First-principles data

Li3As [#225] | AM05 | unit cell volume 230.2 Å³ | number of formula units Z 4
KCu3S2 [C2/m] | HSE | unit cell volume (24 atoms) 440.9 Å³
Al2NP [#156] | r2SCANh | cell volume 59.43 Å³ | number of atoms in the cell 4
Ga15MoN16 [#8] | r²SCAN | unit cell volume 739.8 Å³ | number of atoms in the cell 64
Ti5V14O24 [#164] | r2SCAN+U | unit cell volume (43 atoms) 467.4 Å³
Sr2SnS4 [#40] | PET-OMAD-S (machine-learned potential) | unit cell volume (Z = 4) 733.1 Å³
LaNiSiN [P4/nmm] | GGA-PBEsol | unit-cell volume 119.2 Å³ | number of formula units Z 2 | volume per atom 14.91 Å³
NiPd2Tl [P4/mmm] | GGA-PBEsol | unit cell volume (4 atoms) 60.80 Å³
Ti2Nb11B11O48 [#5] | r2SCANh | cell volume (144 atoms) 1292 Å³ | volume per atom 8.970 Å³
SrAg2Se2 [I4/mmm] | DFT-LDA | conventional cell volume (Z = 2) 217.4 Å³ | volume per atom 21.74 Å³
InSbTe2S [Cm] | r2SCAN+D3(BJ) | unit cell volume 590.6 Å³ | number of atoms in the cell 20
KBaSrBiO5 [Cc] | r²SCAN | unit cell volume (36 atoms) 633.2 Å³
ordered Sn0.5Ge0.5O [#4] | r²SCAN | unit cell volume (8 atoms) 130.5 Å³
sulvanite Cu3NbS4 [#215] | r2SCAN-L | cell volume 166.6 Å³ | number of formula units Z 1
L12 Cu3Ag [#221] | EAM (force field) | unit-cell volume (Z = 1) 54.16 Å³
CdZn3O4 [#160] | GGA-PBEsol | volume of the conventional unit cell (hexagonal axes) 305.3 Å³ | number of formula units Z 3
BaSr2S3 [P-3m1] | PET-OMAD-S (machine-learned potential) | unit cell volume (Z = 1) 169.8 Å³ | volume per atom 28.31 Å³
RbK2P [Fm-3m] | r²SCAN | unit cell volume (16 atoms) 509.4 Å³ | volume per atom 31.84 Å³
Ag2CuAu3I8 [#5] | SevenNet-l3i5 (machine-learned potential) | conventional cell volume 1119 Å³ | number of formula units Z 2
In3Al2P4As [#44] | PET-MAD-S 1.6 (machine-learned potential) | unit cell volume 480.0 Å³ | number of atoms in the cell 20
Mo3TiN4 [#166] | GGA-PBEsol | volume of the unit cell (hexagonal axes, Z = 3) 232.9 Å³
BaPbO3 [#148] | MACE-MPA-0 (machine-learned potential) | unit cell volume (hexagonal axes) 541.4 Å³ | number of formula units Z 6 | volume per atom 18.05 Å³
RaCe2EuO6 [Pmc21] | r²SCAN | unit cell volume 333.4 Å³ | number of formula units Z 2
PdCu4Ni2 [P-1] | r²SCAN | unit cell volume (7 atoms) 81.62 Å³
Ca4YScN4 [#160] | r²SCAN | unit-cell volume (hexagonal axes) 605.4 Å³ | number of atoms in the cell 30
CdHg2Zn2Te5 [C2] | r2SCAN+D4 | volume of the unit cell 640.3 Å³ | number of formula units Z 2
RbKAu2 [Amm2] | GGA-PBEsol | volume of the unit cell 263.8 Å³ | number of atoms in the cell 8 | volume per atom 32.97 Å³
rock-salt SnSe [Fm-3m] | r2SCAN+rVV10 | unit-cell volume 214.1 Å³ | number of formula units Z 4 | volume per atom 26.76 Å³
Rb6OBr4 [#167] | GGA-PBE | unit cell volume (hexagonal axes) 2592 Å³ | number of atoms in the cell 66 | volume per atom 39.27 Å³
chalcopyrite CuInTe2 | GGA-PBEsol | cell volume (Z = 4) 472.9 Å³
LiAl2B2 [#166] | r²SCAN | unit cell volume (hexagonal axes) 714.0 Å³ | number of formula units Z 12
V5Ru2Fe [#139] | r²SCAN | unit-cell volume 204.3 Å³ | number of atoms in the cell 16